First-principles data

Formula & Space group & Case & experimental value & Theory & Remark & Result \\
\hline
NaLiSn2S4 & Fmm2 & - & - & r2SCAN & - & volume per atom 22 A^3/atom \\
GaO & P4₁2₁2 & O-site N (N_O) & - & r2SCAN with HSE06 band edges & further charges may be stable & number of unpaired spins in charge state 0 1; number of unpaired spins in charge state -1 0.00 \\
CaSe₂Y & R3̄m & - & - & SevenNet-l3i5 (machine-learned potential) & - & minimum optical phonon frequency ω_min at the Γ point (imaginary modes negative) 119.5 cm-1 \\
CuGaSe₄Sn & I4̄ & - & - & r2SCAN+rVV10 & without LO-TO splitting & maximum zone-center phonon frequency (no LO-TO splitting) 246 cm-1 \\
GeHfSe & P4/nmm & hole carriers & - & HSE06+SOC & - & 600 K Seebeck coefficient when doped to 1e+18 carriers per cubic centimeter 19 uV/K; 600 K Seebeck coefficient when doped to 1e+19 carriers per cubic centimeter 21 uV/K; 600 K Seebeck coefficient when doped to 1e+20 carriers per cubic centimeter 41 uV/K; 600 K Seebeck coefficient when doped to 1e+21 carriers per cubic centimeter 62 uV/K \\
PdPtLiZn & I4/mmm & - & - & PBEsol & doubtful: two programs disagree under PBEsol & DOS within ~0.2 eV of EF 0.195 states/eV per atom \\
HoTaO4 & C2/c & Ta on Ho's site & - & r2SCAN with HSE06 band edges & further charges may be stable; 4f levels left out & ε(2+/+) − Ev 3.97 eV; Ec − ε(2+/+) 1.75 eV; ε(+/0) − Ev 4.90 eV; Ec − ε(+/0) 0.81 eV; ε(0/-) − Ev 5.18 eV; Ec − ε(0/-) 0.54 eV \\
palmierite-type O₈Sr₃V₂ & - & - & - & r2SCAN & - & volumetric elastic modulus 88 GPa \\
InO₄V-V & - & In-site Cu (Cu_In), 1 out of 4 & - & PBEsol+DMFT & - & largest persistent d-electron local moment in the paramagnet 0.895 μB; max. d-shell μ_inst 1.109 μB \\
LaO₂Y & R3̄m & - & - & r2SCAN+SOC & The undoped crystal's own electrons and holes change the coefficient by 10 μV/K or more up to 10²⁰ per cm³ at 300 K, up to 10²¹ at 600 K and up to 10²¹ at 900 K, and the second set's often at heavier doping and lower temperature too. Those values, of which some even have their sign reversed, hang on the overlap, and on giving electrons and holes the same relaxation time. r2SCAN can close a real gap. HSE06 gives these bands no gap & intrinsic carrier concentration at 300 K 1.7e+20 per cm³; intrinsic carrier concentration at 600 K 3e+20 per cm³; intrinsic carrier concentration at 900 K 4.7e+20 per cm³ \\
Cu2HgSiTe3Se & Cm & at 300 K & - & r2SCAN+rVV10 & - & third- to second-order force ratio F3/F2 in percent at classical thermal displacements 23; Γ_4ph as a percentage of Γ_total for heat-carrying phonons 22; percent of lattice heat conduction due to interband phonon tunneling 5 \\
BiCdCl₆In & P312 & - & - & DD-r2SCANH & - & calculated Eg (direct) 4.896 eV \\
Pd₅ScSn & P4/mmm & - & - & r2SCAN & - & density 9.65 g cm⁻³; E_compound − E_competing phases 11 meV/atom; cohesive energy 4.68 eV/atom; density of states at the Fermi energy 0.21 per eV per atom \\
GeMn₃ & P6₃/mmc & at p = 12 GPa & - & PET-OMat-S (machine-learned potential) & - & volume per atom 11 A^3/atom \\
Ca2LaNbO6 & R3 & Ti on Nb's site & - & r2SCAN with HSE06 band edges & - & PL FWHM (300 K, electron capture, initial charge 0) 0.71 eV \\
CuGaSTe & Cc & - & - & HSE06 & - & calculated min. direct gap 1.69 eV \\
Cs2PtZnBi2 & P-4m2 & - & - & r2SCAN+rVV10 & - & density 7.55 g cm⁻³; E_compound − E_competing phases 295 meV/atom; cohesive energy 2.69 eV/atom; density of states at the Fermi energy 0.55 per eV per atom \\
27R-CSi & R3m & C-site B (B_C), 3a (0, 0, 0.03), allowed μi giving the lowest defect ΔHf & - & r2SCAN with HSE06 band edges & - & defect formation energy E^f for a mid-gap Fermi level 1.51 eV \\
NaCa3Mn4Te8 & P-3m1 & - & - & r2SCAN & - & density 5.09 g cm⁻³; cohesive energy 3.47 eV/atom; density of states at the Fermi energy 0.232 per eV per atom \\
triclinic CaGe₂O₅ & - & - & CaGe2O5 (phase not stated): density = 4.86 g/cm³ & r2SCAN & - & energy above the convex hull 0.0 meV/atom; cohesive energy 5.29 eV/atom; density 4.85 g cm⁻³ \\
Br₂Cl₂K₂Mn & Immm & - & - & r2SCAN+U+rVV10 & - & heat of formation -1.8 eV/atom \\
CaNiIr2Ga4 & R-3m & - & - & r2SCAN & - & imaginary part of the interband dielectric function at 3 eV 9.9; imaginary part of the interband dielectric function at 5 eV 5.9 \\
La3Mg2Ga4 & C2/m & - & - & r2SCAN & - & imaginary part of the interband dielectric function at 0.5 eV 52; imaginary part of the interband dielectric function at 0.75 eV 30; imaginary part of the interband dielectric function at 1 eV 22; imaginary part of the interband dielectric function at 1.25 eV 23; imaginary part of the interband dielectric function at 1.5 eV 24; imaginary part of the interband dielectric function at 2 eV 22 \\
ordered InP₀.₂₅As₀.₂₅Sb₀.₅ & R3m & at p = 2 GPa & - & GAM & - & calculated bandgap 0.0 eV \\